Calculated properties

Rb₂PbCd₂Te₄ (space group C2/m); DFT (PBEsol); electron effective mass 0.27 m_e
Ba2SrCaO4 (space group P2/m); DFT (PBEsol); lowest optical phonon at the zone centre (negative if imaginary) 57.86 cm⁻¹; mean electronic relative permittivity 4.178; long-wavelength refractive index (mean over directions) 2.044
Pd₈SnAs₂ (space group P1̄); r2SCAN meta-GGA; nearest neighbours (Pd–As) 2.44 Å; nearest neighbours (Pd–Sn) 2.70 Å
LaIr₃ (space group R3̄m); r2SCAN meta-GGA; calculated band gap 0.00 eV [expt.: band gap 0 eV (a metal, no gap)]
Sc₄OsCd₃ (space group P4/mmm); r2SCAN meta-GGA; mean Bader charge (Sc) 1.46 e; mean Bader charge (Os) -2.10 e; mean Bader charge (Cd) -1.25 e
In₂AlN₃ (space group Cmc2₁), hydrogen interstitial; r2SCAN with HSE06 band edges; transition level above valence band (+1/0) 2.04 eV; transition level below conduction band (+1/0) 0.02 eV
TaVB₄ (space group P6/mmm), m/n superlattice, m = 1, n = 1; DFT (PBEsol) (remark: doubtful: two programs disagree under PBEsol); resistivity from phonons at 300 K (in the basal plane) 9.506 μΩ cm; resistivity from phonons at 300 K (along c) 11.88 μΩ cm; electron-phonon coupling constant λ 0.473
Zr₂In₉ (space group P3̄m1); r2SCAN meta-GGA; unscreened plasma energy of free electrons 4.51 eV; lowest plasmon 12.29 eV; plasmonic quality −ε1/ε2 at 633 nm 0.23; sunlight absorbed by an opaque piece 35 %; daylight through a 10 nm film 15 %; width of hyperbolic range 0.00 eV